r2SCAN run on Ti6CBi (R-3m, No. 166) finished: bulk resistivity times mean free path along the axis where the product is largest = 31.7 ×10⁻¹⁶ Ω m²
r2SCAN run on rhombohedral Pr2Fe17 finished: bulk resistivity times mean free path along the axis where the product is largest = 19.8 ×10⁻¹⁶ Ω m², spin polarization of the current = 72 %
r2SCAN run on Y2Fe3Rh2B4 (Fmmm, No. 69) finished: bulk resistivity times mean free path along the axis where the product is largest = 93.8 ×10⁻¹⁶ Ω m²
r2SCAN run on La2ZnIn2 (C2/m) finished: bulk resistivity times mean free path along the axis where the product is largest = 42.4 ×10⁻¹⁶ Ω m², spin polarization of the current = 7 %
r2SCAN run on V4AuGa (Cmmm) finished: bulk resistivity times mean free path along the axis where the product is largest = 31.1 ×10⁻¹⁶ Ω m²
r2SCAN run on Sc2Fe3Si (R-3m, No. 166) finished: bulk resistivity times mean free path along the axis where the product is largest = 28.7 ×10⁻¹⁶ Ω m²
r2SCAN run on Y2Cu5Ga5 (Pmmm, No. 47) finished: bulk resistivity times mean free path along the axis where the product is largest = 15.0 ×10⁻¹⁶ Ω m²
r2SCAN run on Cu3Au8Ga2 (P2/m, No. 10) finished: bulk resistivity times mean free path along the axis where the product is largest = 13.2 ×10⁻¹⁶ Ω m²